{"compound": "Cs2LaAgBr6", "space_group": "Fm-3m", "method": "MACE-MPA-0 (machine-learned potential)", "formation enthalpy [eV/atom]": -1.8}